orthorhombic TlOBr in Pmmn; r²SCAN+rVV10; calculated bandgap: 1.0 eV
rhombohedral Ba$_{2}$Mg(BO$_{3}$)$_{2}$ in R$\bar{3}$m; r²SCAN; electron effective mass m*: 1.00 m_e
triclinic (C$_{2}$H$_{6}$)(CH$_{4}$)(HCl)$_{2}$(PBrF$_{2}$) in P1, (001) slab; r²SCAN+rVV10 (remark: perhaps lowered by a distortion); E$_{surf}$: 0.1 J/m²
(010) triclinic AgCoF$_{6}$ surface in P$\bar{1}$, F-terminated, with F and F beneath; r²SCAN+U+rVV10; azimuthally averaged tensile surface stress: 0.1 N/m
La8Au2Al in Imm2; r²SCAN; density: 7.33 g/cm3
monoclinic Sn$_{2}$PbGeSe$_{2}$Te$_{2}$ in Pm, under biaxial strain of +1.6% in the (001) plane; rVV10; energy relative to the unstrained structure: 3.268 meV/atom; mean in-plane stress σ$_{∥}$ (positive = tensile): 1.004 GPa
ZrAuSb2 in Amm2; r²SCAN; absorption cross section per particle volume (C$_{abs}$/V) for a small sphere immersed in water, 400 to 700 nm: 16 μm²/μm³; absorption cross section per particle volume (C$_{abs}$/V) for a small sphere immersed in water, 700 to 1350 nm: 5.8 μm²/μm³
(110) monoclinic BiVSbO$_{6}$ surface in C2/c, Bi$_{2}$O$_{4}$-terminated, with VSb beneath, from the bulk band edges; HSE06; CBM depth below vacuum: 3.5 eV